DFT results

Pd2MnIn intermetallic [#47]
functional: r2SCAN
formation energy relative to the convex hull: 26 meV per atom
E_coh per atom: 3.99 eV atom⁻¹
DOS(EF): 0.35 per eV per atom
Sommerfeld parameter γ from the bare DOS at EF: 3.28 mJ/(mol K²)
density ρ: 9.82 g/cc

scandium gallium sulfide Sc2GaS4 [#166]
functional: a learned potential, quasi-harmonic to first order, at constant pressure, without any electrons' part, on a structure that the potential relaxed and DFT didn't
constant-pressure heat capacity at room temperature from a machine-learning potential: 157.5 J/(mol K)

iridium boride Ir3B2 [#74]
functional: r2SCAN
formation energy relative to the convex hull: 2 meV per atom
E_coh per atom: 6.99 eV atom⁻¹
DOS(EF): 0.30 per eV per atom
Sommerfeld parameter γ from the bare DOS at EF: 3.55 mJ/(mol K²)
density ρ: 16.97 g/cc
E_form (SOC): -0.216 eV atom⁻¹

Ca2NbMoO6 [P21/c]
functional: r2SCAN+U
molar heat capacity at constant volume at 50 K: 23 J/(mol K)
molar heat capacity at constant volume at 100 K: 79 J/(mol K)
molar heat capacity at constant volume at 200 K: 158 J/(mol K)
molar heat capacity at constant volume at 298 K: 196 J/(mol K)
molar heat capacity at constant volume at 600 K: 233 J/(mol K)
molar heat capacity at constant volume at 1000 K: 243 J/(mol K)

Ta2Ru intermetallic [#164]
functional: r2SCAN
formation energy relative to the convex hull: 18 meV per atom
E_coh per atom: 7.74 eV atom⁻¹
DOS(EF): 0.35 per eV per atom
Sommerfeld parameter γ from the bare DOS at EF: 2.46 mJ/(mol K²)
density ρ: 15.7 g/cc
E_form (SOC): -0.342 eV atom⁻¹

Zn2MnTa2O8 [C2/c]
functional: r2SCAN+U
phonon contribution to the entropy (T = 50 K): 21 J/(mol K)
phonon contribution to the entropy (T = 100 K): 72 J/(mol K)
phonon contribution to the entropy (T = 200 K): 181 J/(mol K)
phonon contribution to the entropy (T = 298 K): 270 J/(mol K)
phonon contribution to the entropy (T = 600 K): 467 J/(mol K)
phonon contribution to the entropy (T = 1000 K): 624 J/(mol K)

La2MgIn3 intermetallic [#69]
functional: r2SCAN
formation energy relative to the convex hull: 20 meV per atom
E_coh per atom: 3.39 eV atom⁻¹
DOS(EF): 0.61 per eV per atom
Sommerfeld parameter γ from the bare DOS at EF: 8.58 mJ/(mol K²)
density ρ: 6.31 g/cc

lanthanum fluoride (LaF3) [#223]
functional: r2SCAN, harmonic, at constant volume
Cv (r2SCAN, harmonic, T = 298 K): 88.0 J/(mol K)
experiment: LaF3 (hexagonal, P-3c1): heat capacity = 99.6 J/(mol K)

cobalt zinc tin silicide Co2Zn2SnSi [#38]
functional: PBEsol+DMFT
γel: 11.448 mJ/(mol K²)

PtCu2Au intermetallic [#47]
functional: r2SCAN
formation energy relative to the convex hull: 0.0 meV per atom
E_coh per atom: 4.35 eV atom⁻¹
DOS(EF): 0.29 per eV per atom
Sommerfeld parameter γ from the bare DOS at EF: 2.72 mJ/(mol K²)
density ρ: 15.44 g/cc
E_form (SOC): -0.130 eV atom⁻¹

Cu9ZnGa2 intermetallic [#123]
functional: r2SCAN
formation energy relative to the convex hull: 8 meV per atom
E_coh per atom: 3.60 eV atom⁻¹
DOS(EF): 0.28 per eV per atom
Sommerfeld parameter γ from the bare DOS at EF: 7.8 mJ/(mol K²)
density ρ: 8.91 g/cc

AuAgSn intermetallic [#216]
functional: r2SCAN
lowest optical phonon frequency at Γ (imaginary shown as negative): 105.7 cm^-1
coefficient of linear expansion at room temperature averaged over the three principal axes: 12.97 ppm/°C
Grüneisen parameter at room temperature: 1.797
Cp at room temperature: 75.66 J/(mol K)
S_298.15: 149.28 J/(mol K)